Calculated properties

formula, symmetry, system, theory, remark, result
FeF4, P212121, -, r2SCAN+U, -, absolute difference between majority- and minority-spin VBM energies 0.36 eV; onset of opposite-spin states above the bottom of the conduction band 1.02 eV
Ba5Bi2OTe, P4/mmm, -, SevenNet-0+D3(BJ) (machine-learned potential), -, formation energy from the elements -1.56 eV/atom
Hf4ZrN4, I4/m, -, "Eliashberg theory (on r2SCAN's linear response, with PBEsol's spin-orbit correction)", -, "Sommerfeld coefficient γ (r2SCAN, SOC-corrected where applicable) 15.11 mJ/(mol K²); anisotropic Eliashberg Tc (r2SCAN, with any spin-orbit correction) 8.0 K; total EPC strength 0.74; Tc (iso. Eliashberg, r2SCAN, incl. any SOC correction) 7.0 K; superconducting gap variation across the Fermi surface (r2SCAN, SOC-corrected where applicable) 51 %; clean-limit London penetration depth (r2SCAN, with any spin-orbit correction) 59 nm"
BaSe2S(100) surface, P-421m, 10.6 Å film, PBEsol+D3(BJ), -, "calculated direct gap Eg,dir 1.028 eV"
Ca4Pt2Pd, R-3m, "(10-11) surface, 8.3 Å film", HSE06 hybrid DFT, -, calculated VBM–CBM gap 0.00 eV
amorphous In42Zn35Ga23 oxide, -, -, r2SCAN+rVV10, a learned potential made the glass, mass density ρm 6.183 g/cc; E 102.371 GPa; mean number of nearest neighbours around a cation 4.872; mean bond length 2.051 Å; formation energy per atom (E_form) -1.755 eV/atom
Nb4B3C2, Cmcm, -, r2SCAN meta-GGA, -, ⟨q_Bader⟩(Nb) 1.55 e; ⟨q_Bader⟩(B) -0.83 e; ⟨q_Bader⟩(C) -1.86 e
Na2AgPaS4, P2/m, -, r2SCAN meta-GGA, -, r²SCAN energy gap without spin-orbit interaction 0.81 eV
Rb2AgCoO4, Amm2, -, r2SCAN+U, -, electron effective mass me* along the a direction 0.44 m0; effective electron mass in the c direction 5.1 m0; electron effective mass along the b axis 5.8 m0
Sn2PoS6, P-31m, -, r2SCAN+rVV10, -, E_hull 0.0 meV per atom; cohesive energy 3.45 eV/atom; mass per unit volume 4.83 g/cc; energy of formation including the spin-orbit interaction -0.309 eV/atom
Ag2SbTe2, Pm, -, r2SCAN+rVV10, -, cell volume per atom 28.5 A^3/atom
TiRh8Sn2, Immm, recoil-free γ-ray resonance absorption by tin-119, r2SCAN meta-GGA, -, Sn Mössbauer isomer shift with respect to CaSnO3 or SnO2 1.59 mm/s; nuclear quadrupole splitting of Sn 0.90 mm/s; electric field gradient (EFG) Vzz at tin nuclei -10.8 ×10²¹ V/m²; asymmetry parameter η of the Sn EFG tensor 0.09
Rb2LiAsO4, Cmc21, -, r2SCAN meta-GGA, -, ⟨V_Bader⟩(Rb) 25.5 Å3; ⟨V_Bader⟩(Li) 3.0 Å3; ⟨V_Bader⟩(As) 8.0 Å3; ⟨V_Bader⟩(O) 17.9 Å3
hexagonal delafossite YCuO2, -, Cu antisite on the Y site (Cu_Y), r2SCAN with HSE06 band edges, further charges may be stable, (−/2−) charge transition level above the VBM 2.06 eV; (−/2−) charge transition level below the CBM 1.88 eV; (2−/4−) charge transition level above the VBM 3.40 eV; (2−/4−) charge transition level below the CBM 0.54 eV
T-YTaO4, -, Y antisite on the Ta site (Y_Ta), r2SCAN with HSE06 band edges, further charges may be stable, "ZPL energy for electron capture by the -1 charge state 4.84 eV; lattice reorganization energy λ (e⁻ capture, initial q = -1) 1.41 eV; ⟨ħω⟩ (e⁻ capture, initial q = -1) 53 meV; lower bound on the HR factor for electron capture at charge -1 26.5; classical barrier for nonradiative electron capture in the -1 charge state 2.09 eV; emission peak energy for radiative electron capture in charge state -1 3.43 eV"
Pn-3m Cu2O(110)/Fd-3m ZnAl2O4(110) interface, -, -, r2SCAN+rVV10, -, ideal work of separation 1.69 J m⁻²; shortest nearest-neighbor distance across the interface 1.80 Å; interfacial dipole -0.249 eV
perovskite NaVF3, -, -, r2SCAN+U, -, average electron effective mass 0.57 m0
MgSc2C, R-3m, on the lattice of MgSc2O, DFT (PBEsol), without LO-TO splitting, maximum zone-center phonon frequency (no LO-TO splitting) 524 cm-1
NaPb2BiBr8, P2/m, -, r2SCAN+rVV10 shifted to the HSE06 gap, -, long-wavelength index of refraction 2.17; high-frequency dielectric constant 4.69; refractive index at a wavelength of 589 nm 2.30; zero-frequency electronic birefringence Δn(0) 0.012; Δn(589 nm) 0.020; Abbe value 11
amorphous iron-boron (76 at.% Fe and 24 at.% B), -, -, r2SCAN meta-GGA, a learned potential made the glass, dens. 7.27 g/cc
PdGeO4, C2/m, "O monovacancy (V_O), site 4i at 0.11 0 0.38", DD-RSH-CAM, further charges may be stable, (2+/+) charge transition level above the VBM 0.53 eV; (2+/+) charge transition level below the CBM 3.55 eV; (+/0) charge transition level above the VBM 2.45 eV; donor ionization energy (+/0) 1.63 eV
In4NSb3, P3m1, -, mBEEF, -, cell volume per atom 30.0 A^3/atom
Zr2SnN, R3m, -, r2SCAN meta-GGA, doubtful, "bulk resistivity × MFP, c direction 33.18 10⁻¹⁶ Ω m²"
V2CrNi6, C2/m, -, r2SCAN meta-GGA, -, magnitude of the Cr quadrupole coupling constant 13.4 MHz; frequency of the uppermost Cr NQR line 6.71 MHz